Calculated properties

Boltzmann equation in PET-MAD, on a structure that the potential relaxed and DFT didn't, with Al's mass set to 69.7 gives ZnAlGeN$_{3}$ (space group C222$_{1}$) (temperature: 300, mass of: Al, mass: 69.7) an average κ$_{L}$ at 300 K (MLIP, BTE, one element's mass modified) of 80.10 W/mK, a κ$_{L}$ along the highest-κ$_{L}$ direction with one element's mass modified (BTE, MLIP, 300 K) of 85.79 W/mK, a lattice thermal conductivity along the least conductive direction at 300 K (BTE, machine-learned potential, atomic mass of one element changed) of 72.83 W/mK, a lattice thermal conductivity anisotropy ratio κ$_{max}$/κ$_{min}$ at 300 K (BTE, machine-learned potential, one element's mass changed) of 1.18, an average κ$_{L}$ at 300 K without isotope scattering (MLIP, BTE, one element's mass altered) of 88.89 W/mK and a mean frequency-normalised phonon broadening at 300 K from Boltzmann transport using an ML force field with one element's atomic mass artificially changed of 0.39 %.